{"formula": "La6RuPt", "sg": "P21/m", "xc": "DFT (r2SCAN)", "E_form [eV atom⁻¹]": -0.47}
{"formula": "ordered Sc0.5Ga0.5N", "sg": "P3m1, trigonal", "case": "biaxial ε∥ = +2%, (0001) plane", "xc": "DFT-PBEsol", "mean atomic volume [Å3/atom]": 12.9}
{"formula": "NaNCO", "sg": "R3m", "case": "at 5 GPa", "xc": "DFT-PBEsol", "calculated band gap Eg [eV]": 4.52}
{"formula": "NaYBr4", "sg": "I4_1/a, tetragonal", "xc": "optB86b-vdW", "calculated smallest direct band-gap energy Eg,dir [eV]": 3.46}
{"formula": "T2-MgAl2C2", "sg": "P-3m1, trigonal", "xc": "GW (G₀W₀@PBE)", "calculated Eg^dir [eV]": 3.802}
{"formula": "Ti2P2As3Br3", "sg": "Cm, monoclinic", "xc": "PBE+D3(BJ)", "average distance from the Br site to the atoms in its nearest-neighbour shell [Å]": 2.811}
{"formula": "Ba3TaCuAs4", "sg": "P2_12_12_1, orthorhombic", "xc": "hybrid DFT (HSE06)", "calculated smallest direct band-gap energy Eg,dir [eV]": 1.33, "crystallographic density Dx [g/cm^3]": 6.02, "energy relative to the most stable decomposition products [meV atom⁻¹]": 2}
{"formula": "Si2O3Cl2", "sg": "C2", "xc": "optB86b-vdW", "exfoliation energy (E_exf) [meV Å⁻²]": 9.2}